When Al2ZnY4Li in R-3m, #166 is calculated with r2SCAN, the volume of the conventional unit cell (hexagonal axes) is 571.4 Å³ and the number of formula units Z is 3.

When HfCaO2S in P4/mmm, #123 is calculated with PBEsol, the cell volume (5 atoms) is 83.99 Å³.

We ran N12 on PbCd3S4 in Cm and found that its volume of the unit cell is 413.4 Å³ and its number of formula units Z is 2.

We ran TM on Ni2Co2GeSi in P4mm, #99 (remark: doubtful) and found that its unit-cell volume is 68.35 Å³ and its number of formula units Z is 1.

We ran PBEsol on HfO2 in Pca2_1, #29 and found that its unit cell volume is 132.3 Å³ and its number of formula units Z is 4.

We ran r²SCAN+SOC on Pd3Cu in I4/mmm and found that its cell volume V (Z = 2) is 113.2 Å³.

When ZnCd2MgSe4 in Amm2, #38 is calculated with PBEsol, the cell volume is 418.4 Å³ and the number of atoms in the cell is 16.

When Nb3Ti in P4/nmm, #129 is calculated with vdW-DF3-opt2, the unit cell volume is 139.7 Å³ and the number of formula units Z is 2.